Calculated properties

Q: What does r2SCAN shifted to the HSE06 gap give for BiLiS2 in R-3m, No. 166?
A: The calculated E_onset − Eg is 0.45 eV, the photon energy at which the direct absorption coefficient reaches 10 μm⁻¹ is 2.99 eV, the α at 589 nm (direct transitions only) is 0.33 per μm and the ideal PCE at 0.5 μm absorber thickness (direct transitions only) is 13.8 %.

Q: What does r2SCAN+rVV10 shifted to the HSE06 gap give for AgGaAt4 in I-4?
A: The calculated E_onset − Eg is 0.05 eV, the photon energy at which the direct absorption coefficient reaches 10 μm⁻¹ is 2.81 eV, the α at 589 nm (direct transitions only) is 0.00 per μm and the ideal PCE at 0.5 μm absorber thickness (direct transitions only) is 15.7 %.